DFT results

triclinic Tb<sub>6</sub>IrBr<sub>10</sub> (terbium iridium bromide) [P-1] / r2SCAN+rVV10 shifted to the HSE06 gap (remark: 4f levels left out) / calculated onset above band gap 0.09 eV / direct absorption at 589 nm 16 per μm / efficiency of an ideal solar cell 0.5 μm thick by direct absorption 8.5 %
trigonal NiNF [P-3m1] / r2SCAN+rVV10 shifted to the HSE06 gap / calculated onset above band gap 1.07 eV / onset of direct absorption at 10 per μm 2.40 eV / direct absorption at 589 nm 0.00 per μm / efficiency of an ideal solar cell 0.5 μm thick by direct absorption 7.4 %
monoclinic Li<sub>2</sub>Sn<sub>2</sub>S<sub>3</sub> (lithium tin sulfide) [C2/m] / r2SCAN shifted to the HSE06 gap / calculated onset above band gap 0.66 eV / onset of direct absorption at 10 per μm 2.33 eV / direct absorption at 589 nm 3.5 per μm / efficiency of an ideal solar cell 0.5 μm thick by direct absorption 15.9 %
Hf2Ru3Sb2 [R3m] / r2SCAN shifted to the HSE06 gap / calculated onset above band gap 0.12 eV / onset of direct absorption at 10 per μm 1.62 eV / direct absorption at 589 nm 72 per μm / efficiency of an ideal solar cell 0.5 μm thick by direct absorption 28.9 %
trigonal CaMg<sub>2</sub>As<sub>2</sub> (calcium magnesium arsenide) [P-3m1] / r2SCAN shifted to the HSE06 gap / calculated onset above band gap 0.66 eV / onset of direct absorption at 10 per μm 2.99 eV / direct absorption at 589 nm 0.00 per μm / efficiency of an ideal solar cell 0.5 μm thick by direct absorption 8.4 %
K2CeSbSe4 [P2/m] / r2SCAN+rVV10 shifted to the HSE06 gap / calculated onset above band gap 1.23 eV / onset of direct absorption at 10 per μm 3.78 eV / direct absorption at 589 nm 0.71 per μm / efficiency of an ideal solar cell 0.5 μm thick by direct absorption 10.4 %
monoclinic FeZr<sub>2</sub>S<sub>4</sub> (iron zirconium sulfide) [Cm] / r2SCAN shifted to the HSE06 gap / calculated onset above band gap 0.11 eV / onset of direct absorption at 10 per μm 1.22 eV / direct absorption at 589 nm 39 per μm / efficiency of an ideal solar cell 0.5 μm thick by direct absorption 20.6 %
Cd2TeS [P-4m2] / r2SCAN+rVV10 shifted to the HSE06 gap / calculated onset above band gap 0.05 eV / onset of direct absorption at 10 per μm 3.08 eV / direct absorption at 589 nm 5.1 per μm / efficiency of an ideal solar cell 0.5 μm thick by direct absorption 30.7 %
monoclinic WP<sub>4</sub>O<sub>12</sub> [C2/c] / r2SCAN+U shifted to the HSE06 gap / calculated onset above band gap 1.00 eV / onset of direct absorption at 10 per μm 4.62 eV / direct absorption at 589 nm 0.068 per μm / efficiency of an ideal solar cell 0.5 μm thick by direct absorption 2.5 %
triclinic PaUTi<sub>2</sub>O<sub>8</sub> (protactinium uranium titanium oxide) [P1] / r2SCAN+U shifted to the HSE06 gap / calculated onset above band gap 0.02 eV / onset of direct absorption at 10 per μm 2.10 eV / direct absorption at 589 nm 10 per μm / efficiency of an ideal solar cell 0.5 μm thick by direct absorption 29.4 %
Rb3UTe4 [P2/c] / r2SCAN+rVV10 shifted to the HSE06 gap / calculated onset above band gap 0.13 eV / onset of direct absorption at 10 per μm 1.59 eV / direct absorption at 589 nm 22 per μm / efficiency of an ideal solar cell 0.5 μm thick by direct absorption 29.5 %
BiSiTe3 [P-31m] / r2SCAN shifted to the HSE06 gap + spin-orbit coupling / calculated onset above band gap 0.29 eV / onset of direct absorption at 10 per μm 1.29 eV / direct absorption at 589 nm 50 per μm / efficiency of an ideal solar cell 0.5 μm thick by direct absorption 10.9 %
RbAgIrF₆ [C2] / r2SCAN shifted to the HSE06 gap / calculated onset above band gap 0.02 eV / onset of direct absorption at 10 per μm 2.25 eV / direct absorption at 589 nm 0.00 per μm / efficiency of an ideal solar cell 0.5 μm thick by direct absorption 8.9 %
perovskite ScVO<sub>3</sub> / r2SCAN+U shifted to the HSE06 gap / calculated onset above band gap 0.05 eV / onset of direct absorption at 10 per μm 2.78 eV / direct absorption at 589 nm 0.00 per μm / efficiency of an ideal solar cell 0.5 μm thick by direct absorption 7.6 %
K2AgF5 [C2/c] / r2SCAN shifted to the HSE06 gap / calculated onset above band gap 0.05 eV / onset of direct absorption at 10 per μm 2.74 eV / direct absorption at 589 nm 0.00 per μm / efficiency of an ideal solar cell 0.5 μm thick by direct absorption 9.2 %
tetragonal Nd<sub>2</sub>AlO<sub>3</sub>N [I4mm] / r2SCAN shifted to the HSE06 gap (remark: 4f levels left out) / calculated onset above band gap 0.10 eV / onset of direct absorption at 10 per μm 4.75 eV / direct absorption at 589 nm 0.68 per μm / efficiency of an ideal solar cell 0.5 μm thick by direct absorption 17.4 %
monoclinic TlIn<sub>5</sub>S<sub>7</sub> (thallium indium sulfide) [P2<sub>1</sub>/m] / r2SCAN shifted to the HSE06 gap / calculated onset above band gap 0.56 eV / onset of direct absorption at 10 per μm 2.86 eV / direct absorption at 589 nm 0.96 per μm / efficiency of an ideal solar cell 0.5 μm thick by direct absorption 17.3 %
tetragonal MgCdGe<sub>2</sub>As<sub>4</sub> [I-4] / r2SCAN+rVV10 shifted to the HSE06 gap / calculated onset above band gap 0.19 eV / onset of direct absorption at 10 per μm 2.14 eV / direct absorption at 589 nm 8.4 per μm / efficiency of an ideal solar cell 0.5 μm thick by direct absorption 28.2 %
Ba2SiTe2S2 [P21/m] / r2SCAN+rVV10 shifted to the HSE06 gap / calculated onset above band gap 0.75 eV / onset of direct absorption at 10 per μm 3.31 eV / direct absorption at 589 nm 0.00 per μm / efficiency of an ideal solar cell 0.5 μm thick by direct absorption 3.8 %
LiLa2WO6 [P21/c] / r2SCAN+U shifted to the HSE06 gap / calculated onset above band gap 0.11 eV / onset of direct absorption at 10 per μm 3.22 eV / direct absorption at 589 nm 0.98 per μm / efficiency of an ideal solar cell 0.5 μm thick by direct absorption 16.7 %
Tl2NpI2Br4 [C2/m] / r2SCAN+rVV10 shifted to the HSE06 gap / calculated onset above band gap 0.22 eV / onset of direct absorption at 10 per μm 4.09 eV / direct absorption at 589 nm 0.00 per μm / efficiency of an ideal solar cell 0.5 μm thick by direct absorption 7.2 %
orthorhombic PtAt<sub>2</sub>Br<sub>2</sub> [Cmmm] / r2SCAN+rVV10 shifted to the HSE06 gap / calculated onset above band gap 0.32 eV / onset of direct absorption at 10 per μm 1.73 eV / direct absorption at 589 nm 26 per μm / efficiency of an ideal solar cell 0.5 μm thick by direct absorption 17.6 %
CsEuAsS3 [P21/c] / r2SCAN+rVV10 shifted to the HSE06 gap / calculated onset above band gap 0.03 eV / onset of direct absorption at 10 per μm 2.26 eV / direct absorption at 589 nm 1.0 per μm / efficiency of an ideal solar cell 0.5 μm thick by direct absorption 20.2 %
orthorhombic LiCoPtS<sub>4</sub> (lithium cobalt platinum sulfide) [Imma] / r2SCAN shifted to the HSE06 gap / calculated onset above band gap 0.61 eV / onset of direct absorption at 10 per μm 2.55 eV / direct absorption at 589 nm 0.00 per μm / efficiency of an ideal solar cell 0.5 μm thick by direct absorption 12.7 %
monoclinic Sn<sub>2</sub>VBr<sub>6</sub> (tin vanadium bromide) [P2<sub>1</sub>/c] / r2SCAN+U+rVV10 shifted to the HSE06 gap / calculated onset above band gap 0.25 eV / onset of direct absorption at 10 per μm 3.82 eV / direct absorption at 589 nm 0.00 per μm / efficiency of an ideal solar cell 0.5 μm thick by direct absorption 7.0 %
Cs3Pb2Cl7 [I4/mmm] / r2SCAN shifted to the HSE06 gap + spin-orbit coupling / calculated onset above band gap 0.00 eV / onset of direct absorption at 10 per μm 3.49 eV / direct absorption at 589 nm 2.0 per μm / efficiency of an ideal solar cell 0.5 μm thick by direct absorption 20.0 %
hexagonal WMoTe<sub>4</sub> (tungsten molybdenum telluride) [P-6m2] / r2SCAN shifted to the HSE06 gap + spin-orbit coupling / calculated onset above band gap 0.26 eV / onset of direct absorption at 10 per μm 1.66 eV / direct absorption at 589 nm 29 per μm / efficiency of an ideal solar cell 0.5 μm thick by direct absorption 24.2 %
Zn2P2Se6 [R-3] / r2SCAN+rVV10 shifted to the HSE06 gap / calculated onset above band gap 0.51 eV / onset of direct absorption at 10 per μm 3.20 eV / direct absorption at 589 nm 0.00 per μm / efficiency of an ideal solar cell 0.5 μm thick by direct absorption 7.2 %
monoclinic Ba<sub>2</sub>AlAmO<sub>5</sub> (barium aluminum americium oxide) [P2<sub>1</sub>] / r2SCAN shifted to the HSE06 gap / calculated onset above band gap 0.01 eV / onset of direct absorption at 10 per μm 2.74 eV / direct absorption at 589 nm 0.00 per μm / efficiency of an ideal solar cell 0.5 μm thick by direct absorption 6.6 %
tetragonal Th<sub>2</sub>SbON [I-4m2] / r2SCAN shifted to the HSE06 gap + spin-orbit coupling / calculated onset above band gap 0.13 eV / onset of direct absorption at 10 per μm 1.25 eV / direct absorption at 589 nm 14 per μm / efficiency of an ideal solar cell 0.5 μm thick by direct absorption 22.6 %
Yb2SI2 [R-3m] / r2SCAN+rVV10 shifted to the HSE06 gap / calculated onset above band gap 0.16 eV / onset of direct absorption at 10 per μm 1.92 eV / direct absorption at 589 nm 53 per μm / efficiency of an ideal solar cell 0.5 μm thick by direct absorption 22.0 %
hexagonal KAg<sub>5</sub>S<sub>3</sub> (potassium silver sulfide) [P-62c] / r2SCAN shifted to the HSE06 gap / calculated onset above band gap 0.71 eV / onset of direct absorption at 10 per μm 2.57 eV / direct absorption at 589 nm 2.9 per μm / efficiency of an ideal solar cell 0.5 μm thick by direct absorption 13.7 %